DFT results

Formula  Space group  Theory  Cell volume V [Å³]  Number of formula units Z
Cs2(N3)I  I4/mmm, tetragonal  r2SCAN+rVV10  352.8  2